DFT results

We ran r2SCAN meta-GGA on AuCaSn (space group Imm2) and found that its shear modulus G is 33.8 GPa, its Young's modulus E is 86.0 GPa, its Poisson's ratio ν is 0.27, its mass density is 8.20 g/cm^3, its B is 58.4 GPa and its universal elastic anisotropy (AU) is 0.44. We ran r2SCAN+rVV10 on a C (100) (Fd-3m)/WC (10-10) (P-6m2) stack (remark: this method missed its lab check) and found that its bulk static dielectric constant of the film material along the film normal is 5.79 and its high-frequency relative permittivity ε∞ of the film's bulk crystal along the interface normal is 5.79. We ran r2SCAN with HSE06's shift on amorphous Si27Se73 (remark: a learned potential made the glass) and found that its refractive index n at λ = 1550 nm is 2.149. We ran r2SCAN+rVV10 on C16H11AgF2N3O2P (space group P-1) and found that its number of electrons in occupied 2p states per O atom is 5.0, its oxygen 2p band centre (filled states only, valence band top at zero) is -3.23 eV, its number of electrons in occupied 2p states per N atom is 3.6, its nitrogen 2p band centre (filled states only, valence band top at zero) is -4.65 eV, its number of electrons in occupied 1s states per H atom is 0.7 and its hydrogen 1s band centre (filled states only, valence band top at zero) is -6.44 eV.